First-principles data

At the r2SCAN level, Ba3Ti3O8 (C2/m) shows a formation energy of -3.25 eV/atom. According to OFR2, Tl2Cu2SnS4 (Ibam) has a formation energy of -0.36 eV/atom. According to r2SCAN, GeNiPr (Pnma) has a formation energy of -0.69 eV/atom. At the r2SCAN+U+rVV10 level, AgBr₈K₃Mn₂ (P-3m1) shows a formation energy of -1.37 eV/atom.